| Crystal | Symmetry | Theory | a-axis resistivity at room temperature [μΩ·cm] | Resistivity parallel to c at room temperature [μΩ·cm] |
|---|---|---|---|---|
| HfMoP | P-62m, no. 189 | r²SCAN | 66 | 27 |